DFT results

## C9H10AgClN6O4 (P-1, no. 2)
r2SCAN+rVV10 shifted to the HSE06 gap results
direct absorption onset at α = 1 μm⁻¹: 3.49 eV
calculated offset of the absorption onset above the band gap: 0.01 eV
direct absorption onset at α = 10 μm⁻¹: 4.29 eV
coefficient of direct absorption for 589 nm light: 0.00 per μm
maximum theoretical PV efficiency for a 0.5-micrometer-thick absorber (direct absorption only): 0.6 %

## In2WO6 (P42/mnm, no. 136)
r2SCAN shifted to the HSE06 gap results
direct absorption onset at α = 1 μm⁻¹: 3.80 eV
calculated offset of the absorption onset above the band gap: 0.73 eV
direct absorption onset at α = 10 μm⁻¹: 4.33 eV
coefficient of direct absorption for 589 nm light: 0.00 per μm
maximum theoretical PV efficiency for a 0.5-micrometer-thick absorber (direct absorption only): 0.4 %

## Gd(NO3)(OH)2 (P21, no. 4)
r2SCAN+rVV10 shifted to the HSE06 gap results
direct absorption onset at α = 1 μm⁻¹: 5.61 eV
calculated offset of the absorption onset above the band gap: 0.04 eV
direct absorption onset at α = 10 μm⁻¹: 6.05 eV
coefficient of direct absorption for 589 nm light: 0.00 per μm
maximum theoretical PV efficiency for a 0.5-micrometer-thick absorber (direct absorption only): 0.0 %

## Rb3CaMn2Cl9 (P-3m1, no. 164)
r2SCAN+U+rVV10 shifted to the HSE06 gap results
direct absorption onset at α = 1 μm⁻¹: 5.81 eV
calculated offset of the absorption onset above the band gap: 0.04 eV
direct absorption onset at α = 10 μm⁻¹: 6.17 eV
coefficient of direct absorption for 589 nm light: 0.00 per μm
maximum theoretical PV efficiency for a 0.5-micrometer-thick absorber (direct absorption only): 0.0 %

## La(OH)Br2 (P21/m, no. 11)
r2SCAN+rVV10 shifted to the HSE06 gap results
direct absorption onset at α = 1 μm⁻¹: 5.38 eV
calculated offset of the absorption onset above the band gap: 0.56 eV
direct absorption onset at α = 10 μm⁻¹: 5.71 eV
coefficient of direct absorption for 589 nm light: 0.00 per μm
maximum theoretical PV efficiency for a 0.5-micrometer-thick absorber (direct absorption only): 0.0 %

## Cs5CrCl8 (Cmmm, no. 65)
r2SCAN+U+rVV10 shifted to the HSE06 gap results
direct absorption onset at α = 1 μm⁻¹: 4.61 eV
calculated offset of the absorption onset above the band gap: 0.35 eV
direct absorption onset at α = 10 μm⁻¹: 4.84 eV
coefficient of direct absorption for 589 nm light: 0.00 per μm
maximum theoretical PV efficiency for a 0.5-micrometer-thick absorber (direct absorption only): 0.0 %

## K3Nd(C2O4)3·3H2O (P-1)
r2SCAN+rVV10 shifted to the HSE06 gap results
remark: 4f levels left out
direct absorption onset at α = 1 μm⁻¹: 5.25 eV
calculated offset of the absorption onset above the band gap: 0.32 eV
direct absorption onset at α = 10 μm⁻¹: 6.37 eV
coefficient of direct absorption for 589 nm light: 0.00 per μm
maximum theoretical PV efficiency for a 0.5-micrometer-thick absorber (direct absorption only): 0.0 %

## MgZr(BO3)2 (R-3, no. 148)
r2SCAN shifted to the HSE06 gap results
direct absorption onset at α = 1 μm⁻¹: 6.18 eV
calculated offset of the absorption onset above the band gap: 0.10 eV
direct absorption onset at α = 10 μm⁻¹: 6.56 eV
coefficient of direct absorption for 589 nm light: 0.00 per μm
maximum theoretical PV efficiency for a 0.5-micrometer-thick absorber (direct absorption only): 0.0 %